First-principles data

We ran G0W0+BSE on Al2MgS4 (space group I-42m) and found that its n(589 nm) with excitonic effects is 2.157.
When LiCaCoH6 (space group F-43m) (+2% biaxial strain in the (110) plane, other dimensions held) is calculated with HSE06+BSE, the n(589 nm) with excitonic effects is 2.029.
We ran HSE06+BSE on YLuO3 (space group Pnma) (+4.5% biaxial strain in the (001) plane, other dimensions held) and found that its n(589 nm) with excitonic effects is 2.092.
We ran G0W0+BSE on CClN (space group Pmmn) (at 1.5 GPa) and found that its n(589 nm) with excitonic effects is 1.659.